Calculated properties

Calculations on Na substituting for In in wolframite-type InVO4 [P2/c] (1 in 4) with TM (remark: doubtful: the run may have ended in a false, metastable or unconverged electronic or spin state) yield a net spin magnetic moment per cell of 0.001 Bohr magnetons and a highest spin magnetic moment among all atomic sites of 0.000 Bohr magnetons.

With GGA-PBEsol, we obtain for iridium incorporated on the zinc sublattice (Ir_Zn) in chalcopyrite-type ZnGeP₂ (substitution level 1/8) (remark: doubtful) a net spin magnetic moment per cell of 0.116 Bohr magnetons and a highest spin magnetic moment among all atomic sites of 0.019 Bohr magnetons.